## BaSb$_3$ (P2$_1$/c)
DFT (r2SCAN) results
mean first-shell distance at the Sb site: 2.852 Å